Ca2NiN2 (I4/mmm), Pd substituting for Ni, 1 in 6 / r2SCAN (remark: doubtful: two programs disagree under PBEsol) / net spin magnetic moment per cell: 2 μB
orthorhombic NaHF$_{2}$ (Pnnm), neutral fluorine vacancy (V$_{F}$), 32-atom supercell / PBEsol / net spin magnetic moment per cell: 1 μB / maximum spin magnetic moment on a single atom: 0.077 μB
double perovskite MgLa$_{2}$GeO$_{6}$, lead-on-lanthanum substitution (Pb$_{La}$), 1 of 6 replaced / optB86b-vdW+U / net spin magnetic moment per cell: 0.971 μB / maximum spin magnetic moment on a single atom: 0.176 μB
orthorhombic ScIn$_{2}$N$_{3}$ (Immm), neutral indium vacancy (V$_{In}$), 30-atom supercell / MS-B86bl / net spin magnetic moment per cell: 3 μB / maximum spin magnetic moment on a single atom: 0.318 μB